First-principles data

Ag4ZnIn in P4/mmm / r2SCAN meta-GGA / worst-axis ρ_0λ: 11.1 ×10⁻¹⁶ Ω m²